Calculations on Mn3Sn (P6_3/mmc, no. 194) with DFT (PBEsol) (remark: other calculations of this phase find no net moment) yield a total magnetic moment of 4.99 μB/formula unit. Calculations on CsTi2OTe2 (P4/mmm, no. 123) with DFT (r2SCAN) yield a total magnetic moment of 0.00 μB/formula unit. Calculations on Sr2MnSi2O7 (P-421m) with r2SCAN+U yield a total magnetic moment of 0.00 μB/formula unit. Calculations on Y5Zr2N6F2 (R-3m, no. 166) with r2SCAN+rVV10 yield a total magnetic moment of 0.00 μB/formula unit. Calculations on LuNiBC (P4/nmm) with DFT (r2SCAN) yield a total magnetic moment of 0.00 μB/formula unit. Calculations on K4GaCr2F12 (I41md) with r2SCAN+U yield a total magnetic moment of 0.00 μB/formula unit. With DFT (r2SCAN), we obtain for Eu3BeON2 (P4/mmm, no. 123) a total magnetic moment of 20.93 μB/formula unit. With DFT (r2SCAN), we obtain for SrGdAgS3 (C2/m, no. 12) a total magnetic moment of 0.00 μB/formula unit.